First-principles data

Q: What does r2SCAN+rVV10 give for TlAg$_{2}$RhBr$_{6}$ (R-3)?
A: The nearest neighbours (Rh–Br) is 2.49 Å, the nearest neighbours (Ag–Br) is 2.86 Å and the nearest neighbours (Tl–Ag) is 3.25 Å.